PET-OMat-S (machine-learned potential) run on Cd5S4Se (R3m) finished: conventional cell volume (hexagonal axes) = 806.0 Å³, number of formula units Z = 3
LDA run on rhombohedral B₅P₃Sb₂ (#160) finished: conventional cell volume (hexagonal axes) = 412.1 Å³, number of formula units Z = 3, volume per atom = 13.74 Å³
HSE06 run on trigonal ordered In₀.₆₂₅Ga₀.₂₅Al₀.₁₂₅N (#156) finished: conventional cell volume (16 atoms) = 220.8 Å³
MACE-MPA-0 (machine-learned potential) run on trigonal ordered In₀.₅Ga₀.₅P (#156) finished: conventional cell volume (12 atoms) = 285.8 Å³
r2SCAN run on tetragonal K₂TcOF₄ (#123) finished: conventional cell volume = 135.8 Å³, number of formula units Z = 1
r2SCAN+rVV10 run on monoclinic AgCdGaTe₃ (#8) finished: conventional cell volume = 380.0 Å³, number of formula units Z = 2
SevenNet-l3i5 (machine-learned potential) run on orthorhombic MgZn₂Se₃ (#44) finished: conventional cell volume = 297.2 Å³, number of formula units Z = 2
r2SCAN0 run on cubic Cs₂HfCl₆ (#225) finished: conventional cell volume (36 atoms) = 1152 Å³
HSEsol run on monoclinic Cs₁₂Pb₁₁AlBr₂₄Cl₁₂ (#8) finished: conventional cell volume (120 atoms) = 4321 Å³
r2SCAN+rVV10 run on rhombohedral Pb₃As₂ (#166) finished: conventional cell volume (hexagonal axes) = 429.8 Å³, number of atoms in the cell = 15
SevenNet-l3i5 (machine-learned potential) run on D024 TiNi₃ finished: conventional cell volume = 186.7 Å³, number of formula units Z = 4
SevenNet-l3i5 (machine-learned potential) run on tetragonal GdAgOSe (#109) finished: conventional cell volume (Z = 4) = 323.2 Å³
r2SCAN+D4 run on trigonal BS (#164) finished: conventional cell volume (Z = 2) = 55.62 Å³
r2SCAN+U run on monoclinic Mo₈O₂₁ (#5) finished: conventional cell volume (Z = 2) = 843.3 Å³
rVV10 run on 1T-VS₂ (#164) finished: conventional cell volume = 52.96 Å³, number of atoms in the cell = 3
PET-OMat-S (machine-learned potential) run on trigonal Zr₆N (#162) finished: conventional cell volume (7 atoms) = 144.6 Å³